{"formula": "orthorhombic ZrIrSi2", "sg": "Cmcm", "xc": "DFT (r2SCAN)", "ratio of absorption cross-section to particle volume for a small sphere suspended in water at wavelengths of 400 to 700 nm [μm²/μm³]": 16, "ratio of absorption cross-section to particle volume for a small sphere suspended in water at wavelengths of 700 to 1350 nm [μm²/μm³]": 5.4}
{"formula": "Y4Ru3In", "sg": "P4/mmm", "xc": "DFT (r2SCAN)", "ratio of absorption cross-section to particle volume for a small sphere suspended in water at wavelengths of 400 to 700 nm [μm²/μm³]": 18, "ratio of absorption cross-section to particle volume for a small sphere suspended in water at wavelengths of 700 to 1350 nm [μm²/μm³]": 6.4}
{"formula": "AuSb2P", "sg": "Pmm2", "xc": "DFT (r2SCAN)", "ratio of absorption cross-section to particle volume for a small sphere suspended in water at wavelengths of 400 to 700 nm [μm²/μm³]": 9.0, "ratio of absorption cross-section to particle volume for a small sphere suspended in water at wavelengths of 700 to 1350 nm [μm²/μm³]": 3.4}
{"formula": "hexagonal Cu6AuSi", "sg": "P-6m2", "xc": "DFT (r2SCAN)", "ratio of absorption cross-section to particle volume for a small sphere suspended in water at wavelengths of 400 to 700 nm [μm²/μm³]": 19, "ratio of absorption cross-section to particle volume for a small sphere suspended in water at wavelengths of 700 to 1350 nm [μm²/μm³]": 2.5}
{"formula": "orthorhombic ordered Sr0.25Ca0.75Ag", "sg": "Pmm2", "xc": "DFT (r2SCAN)", "ratio of absorption cross-section to particle volume for a small sphere suspended in water at wavelengths of 400 to 700 nm [μm²/μm³]": 43, "ratio of absorption cross-section to particle volume for a small sphere suspended in water at wavelengths of 700 to 1350 nm [μm²/μm³]": 6.2}
{"formula": "orthorhombic nickel monoboride", "sg": "Pnma", "xc": "DFT (r2SCAN)", "ratio of absorption cross-section to particle volume for a small sphere suspended in water at wavelengths of 400 to 700 nm [μm²/μm³]": 18, "ratio of absorption cross-section to particle volume for a small sphere suspended in water at wavelengths of 700 to 1350 nm [μm²/μm³]": 6.9}
{"formula": "orthorhombic Pd5Ga", "sg": "Cmmm", "xc": "DFT (r2SCAN)", "ratio of absorption cross-section to particle volume for a small sphere suspended in water at wavelengths of 400 to 700 nm [μm²/μm³]": 18, "ratio of absorption cross-section to particle volume for a small sphere suspended in water at wavelengths of 700 to 1350 nm [μm²/μm³]": 3.5}
{"formula": "Ir5InGa4", "sg": "P4/mmm", "xc": "DFT (r2SCAN)", "ratio of absorption cross-section to particle volume for a small sphere suspended in water at wavelengths of 400 to 700 nm [μm²/μm³]": 16, "ratio of absorption cross-section to particle volume for a small sphere suspended in water at wavelengths of 700 to 1350 nm [μm²/μm³]": 6.2}
{"formula": "hexagonal YPtIn", "sg": "P-62m", "xc": "DFT (r2SCAN)", "ratio of absorption cross-section to particle volume for a small sphere suspended in water at wavelengths of 400 to 700 nm [μm²/μm³]": 16, "ratio of absorption cross-section to particle volume for a small sphere suspended in water at wavelengths of 700 to 1350 nm [μm²/μm³]": 7.3}
{"formula": "Ti4NbN4", "sg": "I4/m", "xc": "DFT (r2SCAN)", "ratio of absorption cross-section to particle volume for a small sphere suspended in water at wavelengths of 400 to 700 nm [μm²/μm³]": 18, "ratio of absorption cross-section to particle volume for a small sphere suspended in water at wavelengths of 700 to 1350 nm [μm²/μm³]": 3.8}
{"formula": "Ba2PtGa3", "sg": "Fmmm", "xc": "DFT (r2SCAN)", "ratio of absorption cross-section to particle volume for a small sphere suspended in water at wavelengths of 400 to 700 nm [μm²/μm³]": 29, "ratio of absorption cross-section to particle volume for a small sphere suspended in water at wavelengths of 700 to 1350 nm [μm²/μm³]": 5.4}
{"formula": "orthorhombic IrPd2Ga2", "sg": "Cmmm", "xc": "DFT (r2SCAN)", "ratio of absorption cross-section to particle volume for a small sphere suspended in water at wavelengths of 400 to 700 nm [μm²/μm³]": 18, "ratio of absorption cross-section to particle volume for a small sphere suspended in water at wavelengths of 700 to 1350 nm [μm²/μm³]": 6.8}
{"formula": "trigonal Sn2Bi2Po5", "sg": "P-3m1", "xc": "r2SCAN+rVV10", "ratio of absorption cross-section to particle volume for a small sphere suspended in water at wavelengths of 400 to 700 nm [μm²/μm³]": 6.5, "ratio of absorption cross-section to particle volume for a small sphere suspended in water at wavelengths of 700 to 1350 nm [μm²/μm³]": 1.4}
{"formula": "trigonal Ti2Ni4Al3", "sg": "P-3m1", "xc": "DFT (r2SCAN)", "ratio of absorption cross-section to particle volume for a small sphere suspended in water at wavelengths of 400 to 700 nm [μm²/μm³]": 10, "ratio of absorption cross-section to particle volume for a small sphere suspended in water at wavelengths of 700 to 1350 nm [μm²/μm³]": 6.2}
{"formula": "cubic Mo3Mn", "sg": "Pm-3n", "xc": "DFT (r2SCAN)", "ratio of absorption cross-section to particle volume for a small sphere suspended in water at wavelengths of 400 to 700 nm [μm²/μm³]": 9.4, "ratio of absorption cross-section to particle volume for a small sphere suspended in water at wavelengths of 700 to 1350 nm [μm²/μm³]": 2.6}
{"formula": "hexagonal Zr6BAs2", "sg": "P-62m", "xc": "DFT (r2SCAN)", "ratio of absorption cross-section to particle volume for a small sphere suspended in water at wavelengths of 400 to 700 nm [μm²/μm³]": 15, "ratio of absorption cross-section to particle volume for a small sphere suspended in water at wavelengths of 700 to 1350 nm [μm²/μm³]": 3.4}
{"formula": "monoclinic Ti2Mo2C3", "sg": "C2/m", "xc": "DFT (r2SCAN)", "ratio of absorption cross-section to particle volume for a small sphere suspended in water at wavelengths of 400 to 700 nm [μm²/μm³]": 14, "ratio of absorption cross-section to particle volume for a small sphere suspended in water at wavelengths of 700 to 1350 nm [μm²/μm³]": 4.9}
{"formula": "orthorhombic ZrFeGa", "sg": "Imma", "xc": "DFT (r2SCAN)", "ratio of absorption cross-section to particle volume for a small sphere suspended in water at wavelengths of 400 to 700 nm [μm²/μm³]": 15, "ratio of absorption cross-section to particle volume for a small sphere suspended in water at wavelengths of 700 to 1350 nm [μm²/μm³]": 5.2}
{"formula": "cubic TmRuGa3", "sg": "Pm-3m", "xc": "DFT (r2SCAN)", "ratio of absorption cross-section to particle volume for a small sphere suspended in water at wavelengths of 400 to 700 nm [μm²/μm³]": 13, "ratio of absorption cross-section to particle volume for a small sphere suspended in water at wavelengths of 700 to 1350 nm [μm²/μm³]": 4.8}
{"formula": "Ni2CuAuZn4", "sg": "R-3m", "xc": "DFT (r2SCAN)", "ratio of absorption cross-section to particle volume for a small sphere suspended in water at wavelengths of 400 to 700 nm [μm²/μm³]": 22, "ratio of absorption cross-section to particle volume for a small sphere suspended in water at wavelengths of 700 to 1350 nm [μm²/μm³]": 4.0}
{"formula": "Zr2NiRh", "sg": "P21/m", "xc": "DFT (r2SCAN)", "ratio of absorption cross-section to particle volume for a small sphere suspended in water at wavelengths of 400 to 700 nm [μm²/μm³]": 13, "ratio of absorption cross-section to particle volume for a small sphere suspended in water at wavelengths of 700 to 1350 nm [μm²/μm³]": 4.6}
{"formula": "trigonal La2Au4GeBi", "sg": "P-3m1", "xc": "DFT (r2SCAN)", "ratio of absorption cross-section to particle volume for a small sphere suspended in water at wavelengths of 400 to 700 nm [μm²/μm³]": 15, "ratio of absorption cross-section to particle volume for a small sphere suspended in water at wavelengths of 700 to 1350 nm [μm²/μm³]": 5.9}
{"formula": "tetragonal Mn2CoSi", "sg": "I4/mmm", "xc": "DFT (r2SCAN)", "ratio of absorption cross-section to particle volume for a small sphere suspended in water at wavelengths of 400 to 700 nm [μm²/μm³]": 9.4, "ratio of absorption cross-section to particle volume for a small sphere suspended in water at wavelengths of 700 to 1350 nm [μm²/μm³]": 4.2}
{"formula": "hexagonal AgAu6Zn6", "sg": "P6/mmm", "xc": "DFT (r2SCAN)", "ratio of absorption cross-section to particle volume for a small sphere suspended in water at wavelengths of 400 to 700 nm [μm²/μm³]": 15, "ratio of absorption cross-section to particle volume for a small sphere suspended in water at wavelengths of 700 to 1350 nm [μm²/μm³]": 2.9}